First-principles data

* Li4ScNbN4 [P2/m, monoclinic]: PET-OMat-S (machine-learned potential) unit cell volume 97.37 Å³, number of atoms in the cell 10, volume per atom 9.737 Å³
* Ta2Nb2Co4SiGe3 [I-42m, tetragonal]: HSE06 unit cell volume (24 atoms) 355.8 Å³
* Ba2NiTaO6 [R-3m, rhombohedral]: r2SCAN unit cell volume (hexagonal axes, 60 atoms) 834.6 Å³, volume per atom 13.91 Å³
* Ca3Au2Hg2Sb4 [P-3m1, trigonal]: r2SCAN unit cell volume 299.7 Å³, number of atoms in the cell 11, volume per atom 27.25 Å³
* ThUPdPt5 [P4/mmm, tetragonal]: r2SCAN+rVV10 unit cell volume (8 atoms) 144.3 Å³, volume per atom 18.04 Å³
* Mg2SnTiO6 [P4/mmm, tetragonal]: PBEsol unit cell volume 119.3 Å³, number of formula units Z 1, volume per atom 11.93 Å³
* Mg3PdCu [P213, cubic]: r2SCAN+rVV10 unit cell volume 335.2 Å³, number of atoms in the cell 20
* hexagonal close-packed Y: HSE06 unit cell volume 67.42 Å³, number of atoms in the cell 2
* MgGaAlSe3Te [P1, triclinic]: PET-MAD-S 1.6 (machine-learned potential) unit cell volume 191.4 Å³, number of formula units Z 1
* NaLa2AgTe4 [P2/m, monoclinic]: r2SCAN unit cell volume 265.2 Å³, number of formula units Z 1, volume per atom 33.15 Å³
* AlBAs2 [R3m, rhombohedral]: PET-OMat-S (machine-learned potential) unit cell volume (hexagonal axes, 12 atoms) 224.7 Å³
* B2 ScZn [Pm-3m, cubic]: r2SCAN unit cell volume (2 atoms) 36.96 Å³
* BiCdO2Cl [P21/m]: HSE06 unit cell volume 195.8 Å³, number of formula units Z 2
* TaCrCN [P3m1, trigonal]: PBEsol unit cell volume (4 atoms) 38.36 Å³
* InSbTe3 [Cmc21, orthorhombic]: rVV10 unit cell volume (20 atoms) 678.5 Å³, volume per atom 33.93 Å³
* La2CoGaSb [P4/mmm, tetragonal]: PBEsol unit cell volume 123.0 Å³, number of atoms in the cell 5, volume per atom 24.59 Å³
* LiGaS2 [I-42d, tetragonal]: r2SCANh unit cell volume (32 atoms) 652.5 Å³
* HfAl4C4 [P-3m1, trigonal]: r2SCAN unit cell volume (9 atoms) 105.1 Å³
* LaSeO3Cl [P21/m, monoclinic]: r2SCAN+D4 unit cell volume (Z = 2) 279.8 Å³, volume per atom 23.32 Å³
* NbNiSb [Pnma]: r2SCAN unit cell volume (12 atoms) 198.5 Å³
* Cs2GeS3 [C2/m, monoclinic]: PBEsol unit cell volume 799.2 Å³, number of formula units Z 4
* Ti5Ni4In [P4/m, tetragonal]: r2SCAN unit cell volume 145.3 Å³, number of formula units Z 1
* KRbMg4As2S2 [C222, orthorhombic]: PBE unit cell volume 610.9 Å³, number of formula units Z 2
* Be2Si2PSb3 [C2, monoclinic]: PBEsol unit cell volume 351.2 Å³, number of atoms in the cell 16
* Sr2Hf2ZrO8 [C2/m, monoclinic]: MACE-MPA-0 (machine-learned potential) unit cell volume (Z = 2) 406.5 Å³, volume per atom 15.63 Å³
* Ca2TiF6 [P-3m1]: r2SCAN unit cell volume 114.0 Å³, number of formula units Z 1, volume per atom 12.67 Å³
* C6H4F2O [P212121, orthorhombic]: r2SCAN+rVV10 unit cell volume (Z = 4) 506.0 Å³
* BaCaF4 [R-3m, rhombohedral]: r2SCAN unit cell volume (hexagonal axes) 298.1 Å³, number of formula units Z 3
* Ru2NiGe2 [I4mm, tetragonal]: r2SCAN unit cell volume (10 atoms) 130.7 Å³
* MgCdTe2 [Pm, monoclinic]: r2SCAN unit cell volume 281.9 Å³, number of formula units Z 2, volume per atom 35.24 Å³
* Cs2AgPbF6 [Fm-3m]: r2SCAN unit cell volume 782.7 Å³, number of atoms in the cell 40
* CaCu2O3 [Cmmm]: MACE-MPA-0 (machine-learned potential) unit cell volume (Z = 2) 146.5 Å³, volume per atom 12.21 Å³